DFT results

β-thorium tetrachloride, lanthanum incorporated on the thorium sublattice (La_Th) by DD-RSH-CAM (remark: further charges may be stable) → acceptor ionization energy (0/-1) 1.38 eV, acceptor level (0/-1) below Ec 5.39 eV